Simulation summary

Mn13Al4Sb2Si2O28 (C2/m) was studied in r²SCAN+U, where its net moment equals 0.10 μB per atom.